When silver ruthenium oxide (AgRuO4) in I4_1/a, No. 88 is calculated with r2SCAN meta-GGA, the rms displacement along one axis at 298 K (Ag) is 0.126 Å, the rms displacement along one axis at 298 K (Ru) is 0.104 Å and the rms displacement along one axis at 298 K (O) is 0.126 Å.

When sodium actinium sulfide (NaAcS2) in I4_1/amd, No. 141 is calculated with r2SCAN+rVV10, the rms displacement along one axis at 298 K (Na) is 0.163 Å, the rms displacement along one axis at 298 K (Ac) is 0.091 Å and the rms displacement along one axis at 298 K (S) is 0.109 Å.

We ran r2SCAN+rVV10 on cadmium zinc selenide (Cd2ZnSe3) in Imm2, No. 44 and found that its rms displacement along one axis at 298 K (Cd) is 0.139 Å, its rms displacement along one axis at 298 K (Zn) is 0.127 Å and its rms displacement along one axis at 298 K (Se) is 0.117 Å.

We ran r2SCAN meta-GGA on gold gallium oxide (AuGaO2) in P6_3/mmc, No. 194 and found that its rms displacement along one axis at 298 K (Au) is 0.074 Å, its rms displacement along one axis at 298 K (Ga) is 0.065 Å and its rms displacement along one axis at 298 K (O) is 0.070 Å.

When cobalt manganese titanium sulfide (CoMn2Ti2S8) in C2/m, No. 12 is calculated with r2SCAN meta-GGA, the rms displacement along one axis at 298 K (Co) is 0.096 Å, the rms displacement along one axis at 298 K (Mn) is 0.087 Å, the rms displacement along one axis at 298 K (Ti) is 0.108 Å and the rms displacement along one axis at 298 K (S) is 0.090 Å.

We ran r2SCAN meta-GGA on niobium cobalt gallium antimonide (Nb2Co2GaSb) in I-42d, No. 122 and found that its rms displacement along one axis at 298 K (Nb) is 0.058 Å, its rms displacement along one axis at 298 K (Co) is 0.059 Å, its rms displacement along one axis at 298 K (Ga) is 0.067 Å and its rms displacement along one axis at 298 K (Sb) is 0.058 Å.

When beta-niobium oxynitride is calculated with r2SCAN meta-GGA, the rms displacement along one axis at 298 K (Nb) is 0.049 Å, the rms displacement along one axis at 298 K (O) is 0.070 Å and the rms displacement along one axis at 298 K (N) is 0.061 Å.

We ran r2SCAN+U on iron scandium fluoride (FeScF6) in R-3, No. 148 and found that its rms displacement along one axis at 298 K (Fe) is 0.078 Å, its rms displacement along one axis at 298 K (Sc) is 0.079 Å and its rms displacement along one axis at 298 K (F) is 0.121 Å.